First-principles data

With HSE06, we obtain for GaLiS2 [Pna21, No. 33] a conventional cell volume (Z = 4) of 322.4 Å³ and a volume per atom of 20.15 Å³. Calculations on SrPbTi2O6 [I4mm] with MACE-MPA-0 (machine-learned potential) yield a volume of the conventional unit cell (20 atoms) of 254.4 Å³. Calculations on Bi2InSr [C2/m, No. 12] with HSE06 yield a unit cell volume (Z = 2) of 249.1 Å³. Calculations on Ag3Zn [Pm-3m, No. 221] with rMS-RPBEl yield a unit cell volume of 66.11 Å³, a number of formula units Z of 1 and a volume per atom of 16.53 Å³. With HSE06, we obtain for D019 WCo3 [P63/mmc] (remark: doubtful) a unit-cell volume of 92.30 Å³ and a number of atoms in the cell of 8. Calculations on RhGa2 [P4/mmm] with vdW-DF3-opt2 yield a unit-cell volume (Z = 1) of 51.28 Å³. With PBE, we obtain for NbVN2 [Cm] a unit-cell volume (Z = 8) of 315.2 Å³ and a volume per atom of 9.849 Å³. Calculations on RbLiCd3S4 [R3m] with r2SCAN yield a volume of the unit cell (hexagonal axes) of 672.8 Å³ and a number of atoms in the cell of 27. With PBE, we obtain for In2YN3 [Immm, No. 71] a unit cell volume of 162.6 Å³ and a number of atoms in the cell of 12. Calculations on ScAgTlCl6 [C2, No. 5] with r2SCAN+rVV10 yield a conventional cell volume of 505.3 Å³, a number of formula units Z of 2 and a volume per atom of 28.07 Å³. Calculations on Al2Pt4ScY [P-6m2, No. 187] with PBEsol yield a cell volume of 139.9 Å³, a number of atoms in the cell of 8 and a volume per atom of 17.48 Å³. With r2SCAN, we obtain for AlFe3Ni2O8 [Imma, No. 74] a volume of the unit cell (56 atoms) of 563.9 Å³. With PET-OMat-S (machine-learned potential), we obtain for Pb2Si3C5 [P3m1, No. 156] a unit cell volume (Z = 1) of 135.8 Å³. With r2SCAN, we obtain for LaNiB [Pbam] a unit cell volume of 200.3 Å³ and a number of formula units Z of 4. With PBE, we obtain for Ru [Fm-3m, No. 225] a volume of the unit cell of 55.84 Å³ and a number of atoms in the cell of 4. Calculations on alpha-NaAlO2 [R-3m] with SevenNet-0 (machine-learned potential) yield a unit cell volume (hexagonal axes, Z = 3) of 116.9 Å³.